First-principles data

compound; symmetry; theory; ΔE_f [eV per atom]
SrNbS3; Pm-3m; r²SCAN; -1.57
YZn4Ag; F-43m; WC; -0.21
Mg3Ag4Al2; C2/m; r²SCAN; -0.14
Pd4CuGa; Cmmm; r²SCAN; -0.40
Y2Sc3Ir2; C2/m; r²SCAN; -0.69
CsYF4; Cmcm; r²SCAN; -3.95
La4CuAu; Pnma; r²SCAN; -0.31
Ca2Ta2O6F; Fd-3m; r²SCAN; -3.31
Ti3V; Cmcm; r²SCAN; -0.01
PrAcAl2O6; R32; r²SCAN; -3.58
Rb2Ti3O7; P21/m; r²SCAN; -3.02
C7H6Cu2I2N2; P21/c; r2SCAN+rVV10; -0.07
RbBa2US5; Immm; r2SCAN+rVV10; -2.00
Tl3Zn2PdF9; P-3m1; r²SCAN; -2.12
La2PdPt4Si3; P-4m2; r²SCAN; -1.06
Ba3Cu6SiGe2; C2/c; PET-OMAD-S (machine-learned potential); -0.26